Task: estimate the DFT (LDA) result for Ta3B4 (space group Immm, No. 71) (remark: doubtful: it includes the strain energy of another functional's geometry).
Answer: formation energy -0.81 eV/atom